Simulation summary

hybrid DFT (HSE06) run on CdHg2ZnS4 (cadmium mercury zinc sulfide) in Cm, no. 8 finished: conventional cell volume (16 atoms) = 387.3 Å³
r2SCAN+U run on SrTi4O8 (strontium titanium oxide) in C2/m, no. 12 finished: conventional cell volume = 371.5 Å³, number of atoms in the cell = 26
DFT-PBEsol run on WGe2 (tungsten germanide) in Pnma, no. 62 finished: cell volume V (Z = 4) = 186.9 Å³, volume per atom = 15.58 Å³
DFT (r2SCAN) run on Zr2Pt3Si4 (zirconium platinum silicide) in Cmce, no. 64 finished: unit cell volume (36 atoms) = 562.4 Å³, volume per atom = 15.62 Å³
rVV10 run on PuCoC2 (plutonium cobalt carbide) in Amm2, no. 38 finished: cell volume V (8 atoms) = 100.9 Å³
DFT (r2SCAN) run on YbBr2 (ytterbium bromide) in Pnnm, no. 58 finished: cell volume (Z = 2) = 189.4 Å³, volume per atom = 31.57 Å³
PET-MAD-S 1.6 (machine-learned potential) run on Pb2Zn2BiSbF2 in P4mm, no. 99 finished: volume of the conventional unit cell = 177.8 Å³, number of formula units Z = 1, volume per atom = 22.23 Å³
DFT (r2SCAN) run on Sr-Al compound Sr5Al9 in R-3m, no. 166 finished: unit cell volume (hexagonal axes, Z = 3) = 1057 Å³, volume per atom = 25.16 Å³